Calculated properties

r2SCAN meta-GGA run on Fe4Ni4Rh5 in I4/m finished: formation energy relative to the convex hull = 79 meV per atom, crystal binding energy relative to isolated atoms = 5.04 eV/atom, DOS at the Fermi level = 0.63 per eV per atom, γ_bare = 19.2 mJ/(mol K²), theoretical density = 9.91 g/cm³
r2SCAN meta-GGA run on Mg2Ni12P7 in P-6 finished: formation energy relative to the convex hull = 0.0 meV per atom, crystal binding energy relative to isolated atoms = 4.53 eV/atom, DOS at the Fermi level = 0.64 per eV per atom, γ_bare = 31.7 mJ/(mol K²), theoretical density = 6.52 g/cm³
r2SCAN meta-GGA run on Ti3V2As3 in P6_3/mcm finished: formation energy relative to the convex hull = 111 meV per atom, crystal binding energy relative to isolated atoms = 4.81 eV/atom, DOS at the Fermi level = 0.67 per eV per atom, γ_bare = 12.56 mJ/(mol K²), theoretical density = 6.53 g/cm³
PBEsol+DMFT run on VSi3C4 in Cm finished: electronic heat capacity coefficient = 16.968 mJ/(mol K²)
r2SCAN+rVV10 run on hafnium tritelluride (HfTe3) in P2_1/m finished: formation energy relative to the convex hull = 13 meV per atom, crystal binding energy relative to isolated atoms = 4.28 eV/atom, DOS at the Fermi level = 0.30 per eV per atom, γ_bare = 2.88 mJ/(mol K²), theoretical density = 8.00 g/cm³, E_form (SOC) = -0.724 eV/atom
r2SCAN meta-GGA run on Rh2Pt3 in I4/mmm finished: formation energy relative to the convex hull = 4 meV per atom, crystal binding energy relative to isolated atoms = 5.61 eV/atom, DOS at the Fermi level = 1.28 per eV per atom, γ_bare = 15.10 mJ/(mol K²), theoretical density = 17.84 g/cm³, E_form (SOC) = -0.026 eV/atom
r2SCAN meta-GGA run on WCrP in Pnma finished: formation energy relative to the convex hull = 136 meV per atom, crystal binding energy relative to isolated atoms = 5.19 eV/atom, DOS at the Fermi level = 0.56 per eV per atom, γ_bare = 3.96 mJ/(mol K²), theoretical density = 11.56 g/cm³, E_form (SOC) = -0.228 eV/atom
r2SCAN meta-GGA run on CuIn2S4 in Fd-3m finished: formation energy relative to the convex hull = 66 meV per atom, crystal binding energy relative to isolated atoms = 3.51 eV/atom, DOS at the Fermi level = 0.63 per eV per atom, γ_bare = 10.36 mJ/(mol K²), theoretical density = 4.81 g/cm³
r2SCAN meta-GGA run on Y3CuZn2 in Cmmm finished: formation energy relative to the convex hull = 11 meV per atom, crystal binding energy relative to isolated atoms = 3.53 eV/atom, DOS at the Fermi level = 0.79 per eV per atom, γ_bare = 11.16 mJ/(mol K²), theoretical density = 5.80 g/cm³
r2SCAN+rVV10 run on amorphous 10.9Nb2O5·13.7TiO2·3.4Ta2O5·72TeO2 (remark: a learned potential made the glass) finished: vibrational entropy at 300 K = 2.66 k_B per atom, zero-point energy (ZPE) = 65.8 meV per atom
r2SCAN+U run on Ni4(PO4)3 in I-42d finished: formation energy relative to the convex hull = 42 meV per atom, DOS at the Fermi level = 0.36 per eV per atom, γ_bare = 16.0 mJ/(mol K²), theoretical density = 4.45 g/cm³
r2SCAN meta-GGA run on AgAl3 in R-3m finished: formation energy relative to the convex hull = 16 meV per atom, crystal binding energy relative to isolated atoms = 3.42 eV/atom, DOS at the Fermi level = 0.32 per eV per atom, γ_bare = 3.04 mJ/(mol K²), theoretical density = 4.81 g/cm³
PBEsol+DMFT run on CuNiCo6Al4 in I4/mmm finished: electronic heat capacity coefficient = 79.18 mJ/(mol K²)
r2SCAN meta-GGA run on Mg2CdZnO4 in I-42m finished: constant-volume heat capacity at 50 K = 26.4 J/(mol K), constant-volume heat capacity at 100 K = 61.6 J/(mol K), constant-volume heat capacity at 200 K = 121.6 J/(mol K), constant-volume heat capacity at 298 K = 154.4 J/(mol K), constant-volume heat capacity at 600 K = 186.4 J/(mol K), constant-volume heat capacity at 1000 K = 194.4 J/(mol K)
r2SCAN meta-GGA run on CuAuAl2O4 in P-6m2 finished: vibrational entropy at 50 K = 10.4 J/(mol K), vibrational entropy at 100 K = 35.2 J/(mol K), vibrational entropy at 200 K = 88.8 J/(mol K), vibrational entropy at 298 K = 139.2 J/(mol K), vibrational entropy at 600 K = 255.2 J/(mol K), vibrational entropy at 1000 K = 351.2 J/(mol K)
r2SCAN meta-GGA run on L21 Ru2TiSi finished: constant-volume heat capacity at 50 K = 9.2 J/(mol K), constant-volume heat capacity at 100 K = 40.8 J/(mol K), constant-volume heat capacity at 200 K = 76.8 J/(mol K), constant-volume heat capacity at 298 K = 88.0 J/(mol K), constant-volume heat capacity at 600 K = 96.8 J/(mol K), constant-volume heat capacity at 1000 K = 98.8 J/(mol K)
r2SCAN meta-GGA run on YInSi2O7 in C2 finished: direction-averaged CLTE at 300 K = 1.881 ppm/°C, mode-averaged Grüneisen parameter at T = 300 K = 0.373, constant-pressure heat capacity (Cp) at 300 K = 186.8 J/(mol K), third-law entropy at 298.15 K = 181.5 J/(mol K)
r2SCAN+rVV10 run on Li2BaSiSe4 in I-42m finished: vibrational entropy at 50 K = 35.2 J/(mol K), vibrational entropy at 100 K = 97.6 J/(mol K), vibrational entropy at 200 K = 196.8 J/(mol K), vibrational entropy at 298 K = 266.4 J/(mol K), vibrational entropy at 600 K = 398.4 J/(mol K), vibrational entropy at 1000 K = 499.2 J/(mol K)
r2SCAN+rVV10 run on MgAl2Se4 in I-42m finished: constant-volume heat capacity at 50 K = 47.6 J/(mol K), constant-volume heat capacity at 100 K = 93.8 J/(mol K), constant-volume heat capacity at 200 K = 140.7 J/(mol K), constant-volume heat capacity at 298 K = 157.5 J/(mol K), constant-volume heat capacity at 600 K = 170.1 J/(mol K), constant-volume heat capacity at 1000 K = 172.9 J/(mol K)
PBEsol+DMFT run on HfNbSn in I4/mmm finished: electronic heat capacity coefficient = 4.119 mJ/(mol K²)
r2SCAN+U run on Ca2NiIO6 in P2_1/c finished: formation energy relative to the convex hull = 116 meV per atom, DOS at the Fermi level = 0.08 per eV per atom, γ_bare = 1.9 mJ/(mol K²), theoretical density = 5.01 g/cm³, E_form (SOC) = -1.804 eV/atom
r2SCAN, harmonic run on Heusler Co2FeGa finished: r2SCAN ratio of the top to the bottom of the first phonon gap (1 if gapless) = 1, phonon zero-point energy computed with the r2SCAN functional = 40.5 meV per atom, vibrational entropy S_vib at 298 K (r2SCAN) = 103.6 J/(mol K)
PBEsol+DMFT run on ErCoC in P4_2/mmc, +1.6% uniaxial strain along [100] finished: electronic heat capacity coefficient = 15.243 mJ/(mol K²)
r2SCAN+rVV10 run on MgZrSe3 in P21/m finished: constant-volume heat capacity at 50 K = 39.0 J/(mol K), constant-volume heat capacity at 100 K = 82.0 J/(mol K), constant-volume heat capacity at 200 K = 110.5 J/(mol K), constant-volume heat capacity at 298 K = 118.0 J/(mol K), constant-volume heat capacity at 600 K = 123.0 J/(mol K), constant-volume heat capacity at 1000 K = 124.0 J/(mol K)